CrN6H18I7 (space group C2/m) by r2SCAN+U+rVV10 => number of electrons in occupied 3d states per Cr atom 4.2, VBM-referenced center of mass of the occupied Cr 3d partial DOS -3.13 eV, number of electrons in occupied 2p states per N atom 4.3, VBM-referenced center of mass of the occupied N 2p partial DOS -6.74 eV, number of electrons in occupied 1s states per H atom 0.5, VBM-referenced center of mass of the occupied H 1s partial DOS -7.82 eV
Au7Cu5Sn (space group Imm2) by r2SCAN => number of electrons in occupied 5p states per Sn atom 2.6, band center ε_5p − EF of occupied Sn states -4.01 eV
Y2Pd2Ag (space group P4/mbm) by r2SCAN => number of electrons in occupied 4d states per Y atom 1.9, band center ε_4d − EF of occupied Y states -2.52 eV, number of electrons in occupied 4d states per Pd atom 9.3, band center ε_4d − EF of occupied Pd states -3.46 eV, number of electrons in occupied 4d states per Ag atom 9.8, band center ε_4d − EF of occupied Ag states -4.84 eV
CrCuKSe3 (space group P21/m) by r2SCAN => number of electrons in occupied 4p states per Se atom 4.8, band center ε_4p − EF of occupied Se states -2.68 eV
YAgGe (space group P-62m) by r2SCAN => number of electrons in occupied 4d states per Y atom 2.1, band center ε_4d − EF of occupied Y states -2.61 eV, number of electrons in occupied 4d states per Ag atom 9.7, band center ε_4d − EF of occupied Ag states -5.33 eV, number of electrons in occupied 4s states per Ge atom 1.4, band center ε_4s − EF of occupied Ge states -8.90 eV
Al2CoNTa3 (space group Fd-3m) by r2SCAN => number of electrons in occupied 2p states per N atom 4.0, band center ε_2p − EF of occupied N states -6.65 eV
InLa2Sn2 (space group P4/mbm) by r2SCAN => number of electrons in occupied 5d states per La atom 2.1, band center ε_5d − EF of occupied La states -1.97 eV, number of electrons in occupied 4f states per La atom 0.1, band center ε_4f − EF of occupied La states -1.37 eV, number of electrons in occupied 5s states per In atom 1.3, band center ε_5s − EF of occupied In states -5.19 eV
Yb-124 (Ba2Cu4O8Yb) by r2SCAN => number of electrons in occupied 5p states per Ba atom 5.9, band center ε_5p − EF of occupied Ba states -11.36 eV, number of electrons in occupied 5d states per Yb atom 1.2, band center ε_5d − EF of occupied Yb states -4.02 eV, number of electrons in occupied 4f states per Yb atom 13.1, band center ε_4f − EF of occupied Yb states -1.88 eV
Al2Te5 (space group I4/m) by r2SCAN+rVV10 => number of electrons in occupied 3p states per Al atom 1.8, number of electrons in occupied 5s states per Te atom 1.8, VBM-referenced center of mass of the occupied Te 5s partial DOS -10.60 eV, number of electrons in occupied 5p states per Te atom 4.2, VBM-referenced center of mass of the occupied Te 5p partial DOS -2.25 eV
C13H13NO (space group P-1) by r2SCAN+rVV10 => number of electrons in occupied 2p states per N atom 3.6, VBM-referenced center of mass of the occupied N 2p partial DOS -5.31 eV
Cl6Fr2NaNp (space group Fm-3m) by r2SCAN+U => number of electrons in occupied 6d states per Np atom 1.7, number of electrons in occupied 5f states per Np atom 4.2, VBM-referenced center of mass of the occupied Np 5f partial DOS -0.32 eV, number of electrons in occupied 3p states per Cl atom 5.6, VBM-referenced center of mass of the occupied Cl 3p partial DOS -3.18 eV
Zn3Zr2 (space group P4/mbm) by r2SCAN => number of electrons in occupied 4d states per Zr atom 3.5, band center ε_4d − EF of occupied Zr states -1.59 eV, number of electrons in occupied 3d states per Zn atom 9.9, band center ε_3d − EF of occupied Zn states -7.28 eV
Ba2GdInS5 (space group Cmc21) by r2SCAN+rVV10 => number of electrons in occupied 5p states per Ba atom 6.0, VBM-referenced center of mass of the occupied Ba 5p partial DOS -11.61 eV, number of electrons in occupied 5d states per Gd atom 1.8, number of electrons in occupied 4f states per Gd atom 7.1, VBM-referenced center of mass of the occupied Gd 4f partial DOS -3.82 eV, number of electrons in occupied 5s states per In atom 0.9
Sc4AuGeO (space group Cmcm) by r2SCAN => number of electrons in occupied 4p states per Ge atom 3.5, band center ε_4p − EF of occupied Ge states -2.37 eV, number of electrons in occupied 2p states per O atom 4.9, band center ε_2p − EF of occupied O states -6.70 eV
BiCrSnO6 (space group P42nm) by r2SCAN+U => number of electrons in occupied 5s states per Sn atom 0.6, VBM-referenced center of mass of the occupied Sn 5s partial DOS -7.03 eV, number of electrons in occupied 5p states per Sn atom 0.9, VBM-referenced center of mass of the occupied Sn 5p partial DOS -4.59 eV, number of electrons in occupied 2p states per O atom 5.0, VBM-referenced center of mass of the occupied O 2p partial DOS -3.10 eV
CaAg(SO4)2 (space group P-1) by r2SCAN => number of electrons in occupied 4d states per Ag atom 9.4, VBM-referenced center of mass of the occupied Ag 4d partial DOS -2.72 eV, number of electrons in occupied 3p states per S atom 1.2, VBM-referenced center of mass of the occupied S 3p partial DOS -6.52 eV, number of electrons in occupied 2p states per O atom 4.9, VBM-referenced center of mass of the occupied O 2p partial DOS -3.33 eV
Li2Tl(CO3)(PO4) (space group P21/m) by r2SCAN => number of electrons in occupied 3p states per P atom 1.1, VBM-referenced center of mass of the occupied P 3p partial DOS -5.22 eV, number of electrons in occupied 2p states per O atom 4.9, VBM-referenced center of mass of the occupied O 2p partial DOS -3.09 eV
AlCo4Se8 (space group F-43m) by r2SCAN => number of electrons in occupied 3d states per Co atom 7.7, band center ε_3d − EF of occupied Co states -1.46 eV, number of electrons in occupied 3p states per Al atom 1.7, number of electrons in occupied 4p states per Se atom 4.4, band center ε_4p − EF of occupied Se states -3.32 eV
C32H20N4 (space group P-1) by r2SCAN+rVV10 => number of electrons in occupied 2p states per C atom 2.7, VBM-referenced center of mass of the occupied C 2p partial DOS -5.55 eV, number of electrons in occupied 1s states per H atom 0.7, VBM-referenced center of mass of the occupied H 1s partial DOS -6.73 eV, number of electrons in occupied 2p states per N atom 3.2, VBM-referenced center of mass of the occupied N 2p partial DOS -5.18 eV
AgBa2Sr (space group Cmcm) by r2SCAN => number of electrons in occupied 5p states per Ba atom 6.0, band center ε_5p − EF of occupied Ba states -14.65 eV, number of electrons in occupied 4d states per Ag atom 9.9, band center ε_4d − EF of occupied Ag states -4.93 eV
AlCrSe3 (space group P21/m) by r2SCAN+rVV10 => number of electrons in occupied 3p states per Al atom 1.7, number of electrons in occupied 3d states per Cr atom 4.7, VBM-referenced center of mass of the occupied Cr 3d partial DOS -2.00 eV, number of electrons in occupied 4p states per Se atom 4.6, VBM-referenced center of mass of the occupied Se 4p partial DOS -2.58 eV
MgHf3Pd12 (space group P4/mmm) by r2SCAN => number of electrons in occupied 5d states per Hf atom 2.7, band center ε_5d − EF of occupied Hf states -3.22 eV, number of electrons in occupied 4d states per Pd atom 9.3, band center ε_4d − EF of occupied Pd states -2.98 eV
C7H9AuCl2N (space group C2/m) by r2SCAN+rVV10 => number of electrons in occupied 2p states per C atom 2.8, VBM-referenced center of mass of the occupied C 2p partial DOS -4.56 eV, number of electrons in occupied 3p states per Cl atom 5.4, VBM-referenced center of mass of the occupied Cl 3p partial DOS -1.86 eV
CsLiSe3Zr (space group P21/m) by r2SCAN+rVV10 => number of electrons in occupied 5p states per Cs atom 6.0, VBM-referenced center of mass of the occupied Cs 5p partial DOS -8.12 eV, number of electrons in occupied 4d states per Zr atom 2.6, number of electrons in occupied 4p states per Se atom 4.9, VBM-referenced center of mass of the occupied Se 4p partial DOS -1.84 eV